Simulation summary

crystal & symmetry & theory & m$_e$* [m0] \\
\hline
SnIrMnTi & F$\bar{4}$3m, No. 216 & mBEEF & 2.85 \\
AgLaSrSe$_3$ & P2$_1$/m, No. 11 & r2SCAN+rVV10 & 0.54 \\
Ca$_2$SiS$_4$ & Fddd, No. 70 & DFT (r2SCAN) & 0.71 \\
ordered Sc$_{0.5}$In$_{0.25}$Al$_{0.25}$N & P3m1, No. 156 & WC & 0.25 \\
RbNb2PS10 & Pc & DFT (r2SCAN) & 7.80 \\